DFT results

AuZn2Ga2 in Ccc2; PBE; volume of the unit cell (Z = 4) 362.8 Å³
ordered Sn0.125Si0.375Ge0.5 in I212121, #24; PBEsol; volume of the unit cell 730.7 Å³; number of atoms in the cell 32; volume per atom 22.84 Å³